DFT results

Q: What does DFT (PBEsol) give for LaCoZn (P-62m, no. 189)?
A: The volume of the conventional unit cell (Z = 3) is 164.8 Å³ and the volume per atom is 18.31 Å³.

Q: What does DFT (PBE) give for CrCoCu (Imm2, no. 44)?
A: The cell volume (6 atoms) is 67.21 Å³.

Task: estimate the r2SCAN meta-GGA result for CaRe2O8 (I-4, no. 82).
Answer: unit-cell volume 326.5 Å³ and number of atoms in the cell 22

Task: estimate the HSE06 hybrid DFT result for Sr2AlPN4 (I-4, no. 82).
Answer: volume of the conventional unit cell (16 atoms) 212.5 Å³

Q: What does DFT (PBEsol) give for Ta4MoVC6 (C2/m, no. 12)?
A: The volume of the unit cell is 252.2 Å³ and the number of formula units Z is 2.

Task: estimate the MACE-MPA-0+D3(BJ) (machine-learned potential) result for Rb2TeBr6 (I4/m, no. 87).
Answer: cell volume V (Z = 2) 633.6 Å³

Q: What does r2SCAN meta-GGA give for V6CoAl (Pm-3, no. 200)?
A: The unit cell volume is 103.2 Å³ and the number of atoms in the cell is 8.

Q: What does r²SCAN+rVV10 give for CsSc12Ga6Te12 (P-62m, no. 189)?
A: The unit-cell volume is 878.9 Å³ and the number of atoms in the cell is 31.

Q: What does HSE06 hybrid DFT give for FeO (C2/c, no. 15)?
A: The unit cell volume (8 atoms) is 81.52 Å³.

Task: estimate the r2SCAN meta-GGA result for Zr6ZnBi (Pm-3, no. 200).
Answer: cell volume V (8 atoms) 175.8 Å³

Q: What does r2SCAN meta-GGA give for Zr5Sn3O (P63/mcm)?
A: The unit cell volume (18 atoms) is 355.5 Å³.

Task: estimate the DFT (PBEsol) result for L10 NiFe (P4/mmm).
Answer: unit cell volume 21.75 Å³ and number of atoms in the cell 2

Task: estimate the r²SCAN+rVV10 result for CsLaBe4N4 (P4/nbm).
Answer: cell volume V (20 atoms) 273.8 Å³

Q: What does PET-OMAD-S (machine-learned potential) give for SrAgBi (P6_3/mmc, no. 194)?
A: The unit-cell volume is 174.1 Å³ and the number of atoms in the cell is 6.

Task: estimate the HSE06 hybrid DFT result for Sr2CaAl7 (P-4m2, no. 115).
Answer: unit cell volume (Z = 1) 246.5 Å³

Q: What does DFT-LDA give for HgSbP (R3m)?
A: The volume of the unit cell (hexagonal axes, 9 atoms) is 213.7 Å³.

Task: estimate the DFT (PBEsol) result for Bi2S3 (P-42_1c, no. 114).
Answer: unit-cell volume (Z = 4) 548.3 Å³

Q: What does BLYP give for AlB2-type MnB2 (P6/mmm)?
A: The unit cell volume is 23.97 Å³ and the number of atoms in the cell is 3.

Task: estimate the r²SCAN+rVV10 result for CsSc3S5 (C2/m, no. 12).
Answer: unit cell volume (Z = 4) 849.6 Å³ and volume per atom 23.60 Å³

Task: estimate the MS2 result for zinc-blende AlAs (F-43m, no. 216).
Answer: volume of the unit cell (8 atoms) 183.8 Å³

Q: What does vdW-DF-cx give for Hf2Bi2N (R-3m, no. 166)?
A: The unit cell volume (hexagonal axes, Z = 3) is 315.0 Å³ and the volume per atom is 21.00 Å³.

Task: estimate the MACE-MPA-0 (machine-learned potential) result for SrGa3Al (I4mm, no. 107).
Answer: unit cell volume 219.5 Å³ and number of atoms in the cell 10

Q: What does DFT (PBEsol) give for Co2Cu3 (R-3m)?
A: The conventional cell volume (hexagonal axes, 15 atoms) is 164.2 Å³.

Task: estimate the r2SCAN meta-GGA result for Cu3Sn (Pm-3m, no. 221).
Answer: conventional cell volume 56.16 Å³ and number of atoms in the cell 4

Q: What does r²SCANh give for ZnBeGe2N4 (Pmm2, no. 25)?
A: The unit cell volume is 80.96 Å³ and the number of atoms in the cell is 8.

Task: estimate the r²SCAN+rVV10 result for SrMn2P2 (P-3m1, no. 164).
Answer: conventional cell volume (5 atoms) 104.3 Å³ and volume per atom 20.86 Å³

Task: estimate the rev-vdW-DF2 result for BiAsTe2S (R3m, no. 160).
Answer: unit-cell volume (hexagonal axes, Z = 3) 429.3 Å³

Task: estimate the GFN1-xTB (tight binding) result for GeSi3 (Cmcm, no. 63).
Answer: volume of the unit cell (16 atoms) 359.9 Å³

Q: What does MACE-MPA-0+D3(BJ) (machine-learned potential) give for SrCaLi2HfSe5 (Cm)?
A: The cell volume V (20 atoms) is 452.6 Å³ and the volume per atom is 22.63 Å³.

Q: What does r2SCAN meta-GGA give for KCaI3 (Pm-3m, no. 221)?
A: The conventional cell volume (Z = 1) is 232.3 Å³.

Q: What does DFT (PBE) give for CsRbAu2 (P4/mmm)?
A: The volume of the unit cell is 156.9 Å³ and the number of formula units Z is 1.

Task: estimate the r2SCAN meta-GGA result for LaYbS3 (Pnma).
Answer: cell volume (20 atoms) 492.4 Å³